thallium nitrite [P3121, No. 152] / PBEsol / conventional cell volume (Z = 3) 192.0 Å³
SnHf2 [P63/mmc, No. 194] / PBEsol / conventional cell volume (Z = 2) 124.9 Å³
SbSe2 [C2/m, No. 12] / r2SCAN+rVV10 / conventional cell volume 695.3 Å³ / number of formula units Z 8 / volume per atom 28.97 Å³
VTaC2 [R-3m] / PBE / conventional cell volume (hexagonal axes, Z = 3) 122.4 Å³ / volume per atom 10.20 Å³
LiVO2 [Cm] / PBE / conventional cell volume 206.2 Å³ / number of formula units Z 6 / volume per atom 8.590 Å³
MgCaAsI [Pmm2, No. 25] / PBE / conventional cell volume 149.2 Å³ / number of atoms in the cell 4
Al2GaCo2Pt [Cmmm, No. 65] / PBE / conventional cell volume 154.6 Å³ / number of formula units Z 2
Pb3Hg2S5 [I4/mmm] / r2SCAN / conventional cell volume (Z = 2) 493.1 Å³
Ba2SrLu4O9 [R3] / MACE-MPA-0 (machine-learned potential) / conventional cell volume (hexagonal axes) 769.5 Å³ / number of atoms in the cell 48
Sr2NiAuN [P4/mmm] / PBEsol / conventional cell volume 100.7 Å³ / number of formula units Z 1 / volume per atom 20.15 Å³
MgLa2Zn [Fm-3m] / r2SCAN / conventional cell volume 459.3 Å³ / number of formula units Z 4 / volume per atom 28.71 Å³
LaY3Sb4 [Cmmm] / r2SCAN+rVV10 / conventional cell volume 493.8 Å³ / number of formula units Z 2
MoIn2O6 [P42/mnm, No. 136] / r2SCAN+rVV10 / conventional cell volume (18 atoms) 219.8 Å³
ZrPSe [Immm, No. 71] / r2SCAN / conventional cell volume (Z = 4) 232.6 Å³
CeSi [Pnma] / r2SCAN / conventional cell volume 195.6 Å³ / number of formula units Z 4
ZrCu2Na2S4 [C2/m, No. 12] / MACE-MPA-0 (machine-learned potential) / conventional cell volume 342.7 Å³ / number of atoms in the cell 18 / volume per atom 19.04 Å³
wurtzite-derived MoZn3N4 / PET-OMat-S (machine-learned potential) / conventional cell volume (16 atoms) 199.7 Å³
IrOs3MnTi3 [R-3m, No. 166] / r2SCAN / conventional cell volume (hexagonal axes, Z = 3) 345.4 Å³ / volume per atom 14.39 Å³
Hg2MgTe3 [Cmc21, No. 36] / CAM-B3LYP / conventional cell volume 838.2 Å³ / number of atoms in the cell 24
Sn2MgO5 [Cmcm, No. 63] / PBE / conventional cell volume (Z = 4) 432.2 Å³ / volume per atom 13.51 Å³
LiMg2NS [P4/mmm] / WC / conventional cell volume (Z = 1) 67.53 Å³ / volume per atom 13.51 Å³
Sc4Se3S2 [C2/m, No. 12] / r2SCAN / conventional cell volume (Z = 2) 387.4 Å³ / volume per atom 21.52 Å³
Ni5Mn4As4 [P-43m, No. 215] / r2SCAN / conventional cell volume 182.1 Å³ / number of formula units Z 1
arsenic triselenide [R-3m, No. 166] / r2SCAN+rVV10 / conventional cell volume (hexagonal axes) 346.4 Å³ / number of atoms in the cell 15
IrNaS [P213, No. 198] / r2SCAN / conventional cell volume (Z = 4) 231.8 Å³ / volume per atom 19.32 Å³
HgMgTe2 [P-4m2, No. 115] / WC / conventional cell volume 135.7 Å³ / number of formula units Z 1
gadolinium monoxide [P21/m, No. 11] / r2SCAN / conventional cell volume (Z = 2) 88.32 Å³
WTaCoO6 [P42nm, No. 102] / r2SCAN+U / conventional cell volume (18 atoms) 203.4 Å³
ZnAuNi [Cm, No. 8] / r2SCAN / conventional cell volume (12 atoms) 165.2 Å³
Ag3Ni4W [I4/mmm, No. 139] / r2SCAN / conventional cell volume (Z = 2) 217.0 Å³
AgGdF4 [I41/amd, No. 141] / r2SCAN / conventional cell volume 350.6 Å³ / number of atoms in the cell 24
rock-salt AgBr [Fm-3m] / PBE / conventional cell volume 199.6 Å³ / number of formula units Z 4